BaCaAu10 (Pmmm) by DFT-r2SCAN -> density of states at the Fermi level 0.34 per eV per atom
La-Pd-Ga compound La₂Pd₂Ga (P4/mbm) by DFT-r2SCAN -> density of states at the Fermi level 0.64 per eV per atom
Pt-Au-Al compound Pt₂AuAl₂ (P4/mbm) by DFT-r2SCAN -> density of states at the Fermi level 0.19 per eV per atom
Pb2AlSnS5 (Cmc21) by DFT-r2SCAN -> density of states at the Fermi level 0.27 per eV per atom
Fe-Rh-Ir compound Fe₅Rh₄Ir (P4/mmm) by DFT-r2SCAN -> density of states at the Fermi level 0.84 per eV per atom
Nb-Co-Ga compound Nb₄CoGa (P4/mcc) by DFT-r2SCAN -> density of states at the Fermi level 0.85 per eV per atom
Y3Pd5Ga6 (Pmmn) by DFT-r2SCAN -> density of states at the Fermi level 0.46 per eV per atom
AgCr₃O₉ (silver chromium oxide) (C222₁) by r2SCAN+U -> density of states at the Fermi level 0.19 per eV per atom
Fe-Ga compound Fe₄Ga (I4/m) by DFT-r2SCAN -> density of states at the Fermi level 0.62 per eV per atom
Mg-In-Ga compound Mg₃InGa (P2₁/m) by DFT-r2SCAN -> density of states at the Fermi level 0.32 per eV per atom
Rb₄NpF₁₀ (rubidium neptunium fluoride) (I4/m) by r2SCAN+U -> density of states at the Fermi level 0.52 per eV per atom
Sr-La-Zn compound SrLa₄Zn₅ (P4/mmm) by DFT-r2SCAN -> density of states at the Fermi level 0.78 per eV per atom
NbPd₃Se₄ (niobium palladium selenide) (P4̄3m) by r2SCAN+rVV10 -> density of states at the Fermi level 1.22 per eV per atom
Ti-Co compound Ti₂Co₃ (I4/mmm) by DFT-r2SCAN -> density of states at the Fermi level 0.59 per eV per atom
Hf-Nb compound HfNb₃ (Immm) by DFT-r2SCAN -> density of states at the Fermi level 1.42 per eV per atom
Y-Au-Ga compound YAuGa₃ (I4mm) by DFT-r2SCAN -> density of states at the Fermi level 0.17 per eV per atom